Simulation summary

formula & space group & case & theory & remark & result \\
\hline
NaMoO$_3$F & P2$_1$/m & - & r²SCAN & - & field gradient Vzz (Na) 0.63 ×10²¹ V/m²; field gradient's asymmetry (Na) 0.03; quadrupole coupling size (Na) 1.59 MHz; highest NQR line (Na) 0.795 MHz; field gradient Vzz (Mo) 8.26 ×10²¹ V/m²; field gradient's asymmetry (Mo) 0.97 \\
TaV$_2$Mo$_2$ & R$\bar{3}$m & - & r²SCAN & - & elastic constant (C11) 319 GPa; elastic constant (C12) 174 GPa; elastic constant (C13) 186 GPa; elastic constant (C33) 286 GPa; elastic constant (C44) 103 GPa; elastic constant (C14) 26.2 GPa \\
In$_6$Sn$_5$ & C2/m & - & r²SCAN & - & states at the Fermi level per eV per atom of its element (In 5s) 0.10; states at the Fermi level per eV per atom of its element (In 5p) 0.28; states at the Fermi level per eV per atom of its element (Sn 5s) 0.068; states at the Fermi level per eV per atom of its element (Sn 5p) 0.44 \\
Ba$_4$Fe$_2$S$_4$I$_5$ & I4/m & - & r²SCAN+rVV10 & - & elastic constant (C11) 48.5 GPa; elastic constant (C12) 21.2 GPa; elastic constant (C13) 21.0 GPa; elastic constant (C33) 58.8 GPa; elastic constant (C44) 19.1 GPa; elastic constant (C66) 17.0 GPa \\
Fe$_3$Ta$_2$Se$_8$ & Pbam & - & r²SCAN & - & mean Bader charge (Fe) 0.67 e; mean Bader charge (Ta) 1.70 e; mean Bader charge (Se) -0.68 e \\
CoRhIr4 & Pmmn & - & r²SCAN & - & largest spin moment within a sphere 1.94 μB \\
MnFeSn & Cmcm & - & r²SCAN & - & sizes of spin moments (with spin-orbit coupling, Mn) 3.69 μB; sizes of spin moments (with spin-orbit coupling, Fe) 2.53 μB \\
Na$_4$VO$_4$(OH) & Pnma & - & r²SCAN shifted to the HSE06 gap & - & refractive index at long wavelengths 1.69; electronic permittivity 2.84; refractive index at 589 nm 1.72; birefringence at long wavelengths 0.009; birefringence at 589 nm 0.009; Abbe number 32 \\
AgSnTeSe$_4$ & Imma & - & r²SCAN+rVV10 & - & interband ε2 (0.5 eV) 11; interband ε2 (0.75 eV) 10; interband ε2 (1 eV) 4.1; interband ε2 (1.25 eV) 8.3; interband ε2 (1.5 eV) 8.2; interband ε2 (2 eV) 14 \\
Sc$_4$IrGa$_3$ & Pmm2 & - & r²SCAN & - & mean Bader charge (Sc) 1.50 e; mean Bader charge (Ir) -2.18 e; mean Bader charge (Ga) -1.27 e \\
CaBi$_2$O$_4$ & C2/c & point defect N$_\text{O}$, site 8f at 0.22 0.18 0.16, in the growth that favours it most & r²SCAN with HSE06 band edges & - & formation energy with Fermi level in mid gap 3.28 eV \\
Cu$_2$CdSiSe$_2$S$_2$ & C2 & point defect Sm$_\text{Cd}$ & r²SCAN with HSE06 band edges & 4f levels left out & transition level above valence band (+1/0) 1.84 eV; transition level below conduction band (+1/0) 0.02 eV \\
CaLa(O$_2$)$_2$F & Pnma & - & r²SCAN & - & shear modulus 46 GPa; Young's modulus 119 GPa \\
Gd$_3$Si$_2$ & P4/mbm & - & r²SCAN & - & density of states within about 0.2 eV of the Fermi level 0.482 states/eV per atom; spin polarisation near the Fermi level 28.38 %; largest spin moment on one atom 7.174 μB \\
TiLi$_2$ & P6/mmm & - & LDA & - & volume 15.5 Å³ per atom \\
Ag$_2$HfSeO$_6$ & R3 & - & LDA & doubtful: it includes the strain energy of another functional's geometry & formation energy -1.42 eV per atom \\
Fe$_3$Ni$_2$ & P4/mmm & - & r²SCAN & - & resistivity times mean free path along worst axis 11.9 ×10⁻¹⁶ Ω m²; spin polarisation of current 56 % \\
CuZn2Al & Pmmn & - & r²SCAN & - & plasma frequency 7.30 eV; rms Fermi velocity 12.3 ×10⁵ m/s; resistivity times mean free path 11.8 ×10⁻¹⁶ Ω m²; lowest plasma frequency 5.99 eV; highest plasma frequency 9.04 eV; resistivity times mean free path along best axis 8.17 ×10⁻¹⁶ Ω m² \\
MgGeF$_4$ & C2 & - & r²SCAN+rVV10 & - & mean Bader basin volume (Mg) 4.5 Å³; mean Bader basin volume (Ge) 19.1 Å³; mean Bader basin volume (F) 14.6 Å³ \\
Tl2TcI2Br4 & C2/m & - & r²SCAN+rVV10 shifted to the HSE06 gap & - & refractive index at long wavelengths 2.48; electronic permittivity 6.13; refractive index at 589 nm 2.93; birefringence at long wavelengths 0.045; birefringence at 589 nm 0.145; onset of direct absorption at 1 per μm 2.21 eV \\
LiSbSeS & Cc & - & r²SCAN shifted to the HSE06 gap & - & refractive index at long wavelengths 5.29; electronic permittivity 28.0; birefringence at long wavelengths 3.890; birefringence at 589 nm 1.395; onset of direct absorption at 1 per μm 0.32 eV \\
SrSn$_5$Te$_7$ & Cmcm & - & r²SCAN+rVV10 & - & formation energy -0.51 eV per atom \\
CuInCr$_4$Te$_8$ & F$\bar{4}$3m & - & r²SCAN+rVV10 & - & magnetisation 0.37 T; spin polarisation at Fermi level 55 % \\
LaYZn2As2O2 & P4mm & - & HSE & - & calculated least direct gap 1.58 eV; calculated band gap with spin-orbit coupling 1.49 eV \\